DFT results

- Pb9TiO11 (P4, #75), n-type carriers: r2SCAN + spin-orbit coupling (S²σ/τ)_max at T = 300 K 4.8 ×10¹⁰ W/(m K² s), (S²σ/τ)_max at T = 600 K 15 ×10¹⁰ W/(m K² s), (S²σ/τ)_max at T = 900 K 28 ×10¹⁰ W/(m K² s)
- Ge2As2Te5 (P-3m1), electrons: HSE06 + spin-orbit coupling (S²σ/τ)_max at T = 300 K 27 ×10¹⁰ W/(m K² s), (S²σ/τ)_max at T = 600 K 78 ×10¹⁰ W/(m K² s), (S²σ/τ)_max at T = 900 K 120 ×10¹⁰ W/(m K² s)
- RuBr3 (ruthenium(III) bromide) (Pmmn, #59), positive charge carriers (holes): r2SCAN + spin-orbit coupling (remark: The undoped crystal's own electrons and holes change the coefficient by 10 μV/K or more up to 10²⁰ per cm³ at 300 K, up to 10²¹ at 600 K and up to 10²¹ at 900 K, and the second set's often at heavier doping and lower temperature too. Those values, of which some even have their sign reversed, hang on the gap, and on giving electrons and holes the same relaxation time. r2SCAN usually makes a gap too narrow. HSE06 gives these bands a gap of 1.11 eV; The holes are so heavy that they may hop rather than move in bands, which the calculation assumes) (S²σ/τ)_max at T = 300 K 14 ×10¹⁰ W/(m K² s), (S²σ/τ)_max at T = 600 K 10 ×10¹⁰ W/(m K² s), (S²σ/τ)_max at T = 900 K 0.64 ×10¹⁰ W/(m K² s)
- C12H21N2NaS (P-1, #2), positive charge carriers (holes): r2SCAN + spin-orbit coupling (remark: The holes are so heavy that they may hop rather than move in bands, which the calculation assumes) (S²σ/τ)_max at T = 300 K 2.4 ×10¹⁰ W/(m K² s), (S²σ/τ)_max at T = 600 K 1.8 ×10¹⁰ W/(m K² s), (S²σ/τ)_max at T = 900 K 1.9 ×10¹⁰ W/(m K² s)
- TlBS2 (R-3m, #166), positive charge carriers (holes): r2SCAN + spin-orbit coupling (S²σ/τ)_max at T = 300 K 18 ×10¹⁰ W/(m K² s), (S²σ/τ)_max at T = 600 K 23 ×10¹⁰ W/(m K² s), (S²σ/τ)_max at T = 900 K 26 ×10¹⁰ W/(m K² s)
- Ba3SrSi2 (Pmc21), electrons: HSE06 + spin-orbit coupling (S²σ/τ)_max at T = 300 K 3.9 ×10¹⁰ W/(m K² s), (S²σ/τ)_max at T = 600 K 12 ×10¹⁰ W/(m K² s), (S²σ/τ)_max at T = 900 K 22 ×10¹⁰ W/(m K² s)
- wurtzite AlSb (P63mc), holes: HSE06 + spin-orbit coupling (S²σ/τ)_max at T = 300 K 3.8 ×10¹⁰ W/(m K² s), (S²σ/τ)_max at T = 600 K 12 ×10¹⁰ W/(m K² s), (S²σ/τ)_max at T = 900 K 23 ×10¹⁰ W/(m K² s)
- SrZnPF (P4/nmm), electrons: HSE06 + spin-orbit coupling maximum power factor per unit relaxation time (PF/τ) for Seebeck magnitudes ≥ 100 μV/K at 900 K 17 ×10¹⁰ W/(m K² s)
- Ca4MgS5 (Immm), holes: HSE06 + spin-orbit coupling (S²σ/τ)_max at T = 300 K 8.2 ×10¹⁰ W/(m K² s), (S²σ/τ)_max at T = 600 K 23 ×10¹⁰ W/(m K² s), (S²σ/τ)_max at T = 900 K 38 ×10¹⁰ W/(m K² s)
- HgCd3Te4 (P-43m), holes: HSE06 + spin-orbit coupling maximum power factor per unit relaxation time (PF/τ) for Seebeck magnitudes ≥ 100 μV/K at 900 K 30 ×10¹⁰ W/(m K² s)
- BaYAgSe3 (Cmcm, #63), positive charge carriers (holes): HSE06 + spin-orbit coupling (S²σ/τ)_max at T = 300 K 4.6 ×10¹⁰ W/(m K² s), (S²σ/τ)_max at T = 600 K 14 ×10¹⁰ W/(m K² s), (S²σ/τ)_max at T = 900 K 23 ×10¹⁰ W/(m K² s)
- Sr4Zr3O10 (I4/mmm, #139), n-type carriers: r2SCAN + spin-orbit coupling (S²σ/τ)_max at T = 300 K 6.2 ×10¹⁰ W/(m K² s), (S²σ/τ)_max at T = 600 K 15 ×10¹⁰ W/(m K² s), (S²σ/τ)_max at T = 900 K 29 ×10¹⁰ W/(m K² s)
- Ba4AsPO (Cmcm), electrons: r2SCAN + spin-orbit coupling (remark: The undoped crystal's own electrons and holes change the coefficient by 10 μV/K or more up to 10¹⁸ per cm³ at 900 K, and the second set's often at heavier doping and lower temperature too. Those values hang on the gap, and on giving electrons and holes the same relaxation time. r2SCAN usually makes a gap too narrow. HSE06 gives these bands a gap of 1.19 eV) (S²σ/τ)_max at T = 300 K 2.6 ×10¹⁰ W/(m K² s), (S²σ/τ)_max at T = 600 K 6.8 ×10¹⁰ W/(m K² s), (S²σ/τ)_max at T = 900 K 14 ×10¹⁰ W/(m K² s)
- monoclinic lanthanum phosphate, n-type carriers: r2SCAN + spin-orbit coupling (remark: The electrons are so heavy that they may hop rather than move in bands, which the calculation assumes) (S²σ/τ)_max at T = 300 K 1.6 ×10¹⁰ W/(m K² s), (S²σ/τ)_max at T = 600 K 1.1 ×10¹⁰ W/(m K² s), (S²σ/τ)_max at T = 900 K 0.80 ×10¹⁰ W/(m K² s)
- SrSnTa2O7 (I-4m2, #119), positive charge carriers (holes): HSE06 + spin-orbit coupling (S²σ/τ)_max at T = 300 K 5.6 ×10¹⁰ W/(m K² s), (S²σ/τ)_max at T = 600 K 11 ×10¹⁰ W/(m K² s), (S²σ/τ)_max at T = 900 K 16 ×10¹⁰ W/(m K² s)
- InSiS3 (P-31m, #162), n-type carriers: r2SCAN + spin-orbit coupling maximum power factor per unit relaxation time (PF/τ) for Seebeck magnitudes ≥ 100 μV/K at 300 K 1.9 ×10¹⁰ W/(m K² s), maximum power factor per unit relaxation time (PF/τ) for Seebeck magnitudes ≥ 100 μV/K at 600 K 24 ×10¹⁰ W/(m K² s)